According to HSE, CsTaW3O12 in R-3 has a volume of the unit cell (hexagonal axes) of 1653 Å³ and a number of formula units Z of 6.

At the TPSS level, PbSiGe2 in No. 115 shows a volume of the unit cell of 107.3 Å³ and a number of formula units Z of 1.

At the r²SCAN level, ZrNbC in R3m shows a volume of the unit cell (hexagonal axes) of 140.5 Å³, a number of atoms in the cell of 9 and a volume per atom of 15.61 Å³.

At the PBE+U level, RbCoInF6 in Imma shows a volume of the unit cell (Z = 4) of 646.2 Å³ and a volume per atom of 17.95 Å³.

According to revTPSS, SrCu3Si2 in No. 191 has a volume of the unit cell (Z = 1) of 94.17 Å³.

According to LDA, Rb2LiCrI6 in P-3m1 has a volume of the unit cell of 341.7 Å³ and a number of atoms in the cell of 10.

At the HSE level, Zr2ZnAgIn2 in P-6m2 shows a volume of the unit cell (Z = 1) of 120.8 Å³.

According to PBEsol+U, delta-V2O5 has a volume of the unit cell of 283.1 Å³ and a number of formula units Z of 4.

According to r²SCAN, La3Y8Cr4ThN20 in No. 89 has a volume of the unit cell (36 atoms) of 472.7 Å³ and a volume per atom of 13.13 Å³.

At the GGA-PBE level, CeYAl4 in No. 216 shows a volume of the unit cell of 497.2 Å³ and a number of atoms in the cell of 24.

At the r²SCAN level, Cd4HgZnTe6 in No. 156 shows a volume of the unit cell (Z = 1) of 410.3 Å³ and a volume per atom of 34.20 Å³.

At the r2SCAN+rVV10 level, Mg3CrN4 in No. 215 shows a volume of the unit cell of 95.12 Å³ and a number of formula units Z of 1.

According to r2SCAN+rVV10, KEuBr3 in No. 63 has a volume of the unit cell (20 atoms) of 674.8 Å³ and a volume per atom of 33.74 Å³.

At the revTPSS level, Sr2PbO4 in No. 139 shows a volume of the unit cell (Z = 2) of 232.2 Å³ and a volume per atom of 16.59 Å³.

According to GFN1-xTB (tight binding), rock-salt PbTe in Fm-3m has a volume of the unit cell (Z = 4) of 241.3 Å³.

According to r²SCAN, RaBa2ScS4F in I4/mcm has a volume of the unit cell of 997.2 Å³ and a number of formula units Z of 4.

At the SevenNet-l3i5 (machine-learned potential) level, GaB3N3As in P3m1 shows a volume of the unit cell of 74.19 Å³ and a number of formula units Z of 1.

At the r2SCAN+SOC level, Mg2Ru2P in P4/mbm shows a volume of the unit cell of 156.5 Å³ and a number of formula units Z of 2.

At the HSE level, Ta2MoO6 in P42/mnm shows a volume of the unit cell of 207.8 Å³ and a number of formula units Z of 2.

At the SevenNet-l3i5 (machine-learned potential) level, Y2S2Te in No. 109 shows a volume of the unit cell (20 atoms) of 736.3 Å³ and a volume per atom of 36.82 Å³.

At the MACE-MPA-0+D3(BJ) (machine-learned potential) level, AgInSnTeSe3 in P1 shows a volume of the unit cell (7 atoms) of 202.9 Å³ and a volume per atom of 28.98 Å³.

According to AM05+U, MgLu3Y2 in No. 123 has a volume of the unit cell of 168.8 Å³ and a number of atoms in the cell of 6.

According to r²SCAN, CrVO4-type InPO4 in No. 63 has a volume of the unit cell of 291.8 Å³, a number of atoms in the cell of 24 and a volume per atom of 12.16 Å³.

According to LDA, Ga4NP3 in No. 25 has a volume of the unit cell of 138.3 Å³ and a number of formula units Z of 1.

According to r2SCAN+rVV10, KY2AgS4 in Cmcm has a volume of the unit cell (32 atoms) of 754.2 Å³.

According to revTPSS, Pr3Ga3Ge2O10S3 in No. 190 has a volume of the unit cell of 658.1 Å³ and a number of formula units Z of 2.

According to r²SCAN, RbClO4 in Pnma has a volume of the unit cell of 400.1 Å³ and a number of formula units Z of 4.

According to GGA-PBEsol, CoPtCu3Al3 in P4mm has a volume of the unit cell (8 atoms) of 99.81 Å³ and a volume per atom of 12.48 Å³.

According to revPBE, Mg8Sn3Ge in No. 221 has a volume of the unit cell of 311.5 Å³ and a number of formula units Z of 1.

At the GGA-PBE level, Ga2PAs in No. 156 shows a volume of the unit cell of 88.94 Å³ and a number of atoms in the cell of 4.

According to r2SCAN+rVV10, Mg5Be7As8 in P21/m has a volume of the unit cell of 659.6 Å³ and a number of atoms in the cell of 40.

At the optB88-vdW level, InGaS2 in No. 187 shows a volume of the unit cell of 197.9 Å³ and a number of atoms in the cell of 8.